According to r2SCAN, Co2MnHf2 (space group Immm, no. 71) has a magnitude of the Mn spin magnetic moment with spin-orbit coupling of 3.30 μ_B and a magnitude of the Co spin magnetic moment with spin-orbit coupling of 0.88 μ_B.